DFT results

We ran PET-MAD-S 1.6 (machine-learned potential) on Sc4Pd4AgAu3 (Imm2, #44) and found that its volume of the unit cell is 421.8 Å³ and its number of formula units Z is 2.
When HfNi4Ga3 (P4/mmm, #123) is calculated with r²SCAN, the volume of the unit cell is 103.0 Å³ and the number of atoms in the cell is 8.
When CsHg2Br5 (P21/m) is calculated with r²SCAN, the volume of the unit cell is 586.9 Å³ and the number of atoms in the cell is 16.
We ran LDA on Si3GeC2 (Cmc21) and found that its volume of the unit cell is 311.9 Å³ and its number of formula units Z is 4.
When NaLiSn2Cl6 (R3, #146) is calculated with MACE-MPA-0 (machine-learned potential), the volume of the unit cell (hexagonal axes) is 864.4 Å³, the number of formula units Z is 3 and the volume per atom is 28.81 Å³.
When Sc3PtAu2 (P-3m1, #164) is calculated with LDA, the volume of the unit cell (6 atoms) is 106.5 Å³.
When WCrB (Pnma, #62) is calculated with PBEsol, the volume of the unit cell is 126.7 Å³, the number of atoms in the cell is 12 and the volume per atom is 10.56 Å³.
We ran PBEsol on Cd6Hg2S3Se5 (R3m) and found that its volume of the unit cell (hexagonal axes) is 1030 Å³ and its number of formula units Z is 3.
When PtAgCuIn (Pmmm, #47) is calculated with vdW-DF-cx, the volume of the unit cell is 63.96 Å³ and the number of formula units Z is 1.
When Ba5Sb3O (I4/mcm, #140) is calculated with r²SCAN, the volume of the unit cell (36 atoms) is 1355 Å³ and the volume per atom is 37.65 Å³.
When NbRh2Cu (Fm-3m) is calculated with SevenNet-l3i5 (machine-learned potential), the volume of the unit cell is 234.3 Å³ and the number of formula units Z is 4.
When Cr2TiTaN4 (Cm, #8) is calculated with PBEsol, the volume of the unit cell (Z = 4) is 294.8 Å³.
We ran r²SCAN on TiCuPtAl (F-43m, #216) and found that its volume of the unit cell (Z = 4) is 228.4 Å³.
When EuB6 (Pm-3m, #221) is calculated with r²SCAN, the volume of the unit cell (Z = 1) is 71.54 Å³.
When Ge3Si (P63mc, #186) is calculated with Tersoff (force field), the volume of the unit cell (8 atoms) is 175.5 Å³.
We ran r²SCAN+rVV10 on PdSeS (P3m1, #156) and found that its volume of the unit cell is 55.65 Å³ and its number of formula units Z is 1.